Computed values

AsCuK2 (#63), Cu vacancy (Vac_Cu) diffusion, ion charge: 1, path: the easiest; r2SCAN+rVV10 on a learned potential's paths; migration barrier: 1.28 eV
PtScY (#189); r2SCAN; unscreened plasma energy of free electrons: 2.38 eV; least unscreened plasma energy over polarisations: 1.62 eV; lowest plasmon: 12.76 eV; plasmonic quality −ε1/ε2 at 633 nm: 0.00; sunlight absorbed by an opaque piece: 51 %; daylight through a 10 nm film: 36 %
BaPdSi3 (#107); r2SCAN; reflectance (450 nm): 48 %; reflectance (550 nm): 45 %; reflectance (633 nm): 45 %; reflectance (650 nm): 46 %
C2MgSc4Sn (#187); r2SCAN; permittivity at 633 nm (ε1): -1.3; permittivity at 633 nm (ε2): 13
In3S6Sc (#11); r2SCAN (remark: without LO-TO splitting); top optical phonon: 356 cm-1
C15H19NO (#2); r2SCAN+rVV10; elastic constant (C44): 6.0 GPa; elastic constant (C55): 3.5 GPa; elastic constant (C66): 3.7 GPa; elastic constant (C14): -0.4 GPa; elastic constant (C15): -1.2 GPa; elastic constant (C16): -0.6 GPa
MoSSe3Ta (#156); PBEsol+DMFT; largest lasting moment of a d shell in the paramagnet: 0.151 μB; largest instantaneous moment of a d shell: 1.819 μB; mass enhancement of the quasiparticles: 1.070
Ac2CN2Se2 (#12); r2SCAN; mean electron mass: 1.30 m_e
Br4CrRb2 (#139); PBEsol+DMFT; largest lasting moment of a d shell in the paramagnet: 3.968 μB; largest instantaneous moment of a d shell: 4.035 μB
MnSc2O4 (Fd-3m), (110) surface, ending in half a plane of O over half a plane of Sc, half a plane of O and MnScO2; r2SCAN+U; filled surface states above valence top: 1.04 eV; empty surface states below conduction bottom: 0.17 eV; tensile surface stress averaged over directions: -1.0 N/m
MnRh3Zr4 (#229), double counting: fixed, bands: r2scan, kelvin: 600; r2SCAN+DMFT at 600 K with a fixed double counting; magnetic ions' share of the states at the poorer edge of the gap by DMFT, taken as 0 if there is no gap or a wide band sets it: 0.00 %
Ag2PuF6 (Immm); r2SCAN; sizes of spin moments (with spin-orbit coupling, Pu): 3.41 μB
B2CoNb (#62); r2SCAN; elastic constant (C11): 502 GPa; elastic constant (C12): 176 GPa; elastic constant (C13): 121 GPa; elastic constant (C22): 502 GPa; elastic constant (C23): 177 GPa; elastic constant (C33): 540 GPa
SrAg2Ga (R-3m), -1.6% uniaxial strain along [1-100]; r2SCAN; density of states within about 0.2 eV of the Fermi level: 0.467 states/eV per atom; mean Fermi velocity: 7.063 10⁵ m/s; energy relative to the unstrained cell: 1.755 meV/atom; uniaxial stress, positive in tension: -1.322 GPa
O22SiTi10 (#5); r2SCANh; volume: 11.0 Å³/atom
C14H13N3O3S (#4); r2SCAN+rVV10; energy above hull: 204 meV/atom; cohesive energy: 5.04 eV/atom; density: 1.55 g/cm³
Cr2Ni6Rh (Fmmm); r2SCAN; states at the Fermi level per eV per atom of its element (Cr 3d): 1.08; states at the Fermi level per eV per atom of its element (Ni 3d): 0.91; states at the Fermi level per eV per atom of its element (Rh 4d): 1.14
SmMg2H7 (P41212), (101) surface, ending in 3 H over H, from the bulk band edges; r2SCAN (remark: 4f levels left out); surface ionization energy: 5.64 eV
CuMnTe3Y (#63); r2SCAN+rVV10; mean electron mass: 0.56 m_e
CRe2Si2Th2 (#12); r2SCAN + spin-orbit coupling (remark: The undoped crystal's own electrons and holes change the coefficient by 10 μV/K or more up to 10²¹ per cm³ at 300 K, up to 10²¹ at 600 K and up to 10²¹ at 900 K, and the second set's often at heavier doping and lower temperature too. Those values, of which some even have their sign reversed, hang on the overlap, and on giving electrons and holes the same relaxation time. r2SCAN can close a real gap. HSE06 gives these bands no gap); undoped Seebeck coefficient (third, 300 K): 18 μV/K; undoped Seebeck coefficient (third, 600 K): 42 μV/K; undoped Seebeck coefficient (third, 900 K): 62 μV/K
Be2Ge2As3P (C2, #5), substitutional dysprosium impurity at the germanium site, under the most favorable growth conditions for the defect; r2SCAN with HSE06 band edges; formation energy with Fermi level in mid gap: 2.68 eV
HfMgSc (#129), (100) slab, 6.3 Å film; HSE06; work function: 3.37 eV
La5Pd2Ge2 (Cmce); r2SCAN; quadrupole coupling size (Ge): 46.4 MHz; highest NQR line (Ge): 7.65 MHz
IrP2 (iridium diphosphide) (#14), Ir vacancy defect (Vac_Ir), in the growth that favours it most; r2SCAN with HSE06 band edges (remark: further charges may be stable); formation energy with Fermi level in mid gap: 4.86 eV